formula & space group & system & functional & result \\
\hline
InMoO$_{4}$ & P2$_{1}$/c & 600 K & r2SCAN+U & κ$_{L}$ 3.0 W/m-K; isotopically pure κ$_{ph}$ 3.0 W/m-K; lattice thermal conductivity κ$_{L}$ for 100 nm grains 2.5 W/m-K; phonon thermal diffusivity 0.95 mm²/s; ρc_v 3.19 MJ/(m³ K); heat-capacity-weighted relative anharmonic linewidth (% of phonon frequency) 3.9 \\
Pb2HgUO8 & Pmmm & (210) surface & r2SCAN & surface energy γ 0.81 J/m^2 \\
Rh4Zn5Ge & C2/m & - & r2SCAN & Rh 4d contribution to N(E$_{F}$) in states per eV per Rh atom 0.36; Zn 3d contribution to N(E$_{F}$) in states per eV per Zn atom 0.011; Ge 4s contribution to N(E$_{F}$) in states per eV per Ge atom 0.051; Ge 4p contribution to N(E$_{F}$) in states per eV per Ge atom 0.28 \\
BaMgSn$_{3}$ & I4mm & - & r2SCAN & theoretical E$_{gap}$ 0.00 eV \\
CuPN$_{2}$(100) [I$\bar{4}$2d]/Ga$_{4}$GeO$_{8}$(20$\bar{1}$) [C2/m] & - & - & r2SCAN+rVV10 & work of separation 0.252 J/m^2; shortest interfacial contact distance 1.94 Å; interfacial dipole -0.298 eV \\
KLiNb$_{2}$O$_{6}$ & R3m & - & HSE06 & theoretical minimum vertical band gap 3.994 eV \\
SiGe(110) [F$\bar{4}$3m]/GeSe(001) [Pnma] & - & - & r2SCAN+rVV10 & work of separation 1.09 J/m^2; shortest interfacial contact distance 2.37 Å; interfacial dipole 0.49 eV \\
AgMgP$_{2}$O$_{7}$ & C2 & - & r2SCAN & elastic stiffness constant C$_{46}$ 16.2 GPa \\
NaGdSiS$_{4}$ & P2$_{1}$ & - & r2SCAN & mean Bader effective charge Q$_{B}$ of Na 0.89 e; mean Bader effective charge Q$_{B}$ of Gd 1.96 e; mean Bader effective charge Q$_{B}$ of Si 2.71 e; mean Bader effective charge Q$_{B}$ of S -1.39 e \\
ScRhCuSi$_{2}$ & I$\bar{4}$m2 & - & HSE12 & electronic DOS in a window of about ±0.2 eV centered on the Fermi energy 0.455 states/eV per atom \\
ZrTiSbP & P$\bar{6}$m2 & - & r2SCAN & E$_{form}$ -1.14 eV/atom \\
NaLi2TlI4 & I-42m & - & r2SCAN shifted to the HSE06 gap with spin–orbit coupling & n$_{o}$(589 nm) 1.92; refractive index for 589 nm light polarised parallel to the c-axis 1.97 \\